Calculated properties

phonons alone in r²SCAN, at 300 K run on CsCl-type RhSc finished: electron MFP at 300 K from r²SCAN = 51.0 nm
phonons alone in r²SCAN, at 300 K run on Be4Ni3Si2 (R3m) finished: electron MFP at 300 K from r²SCAN = 12.3 nm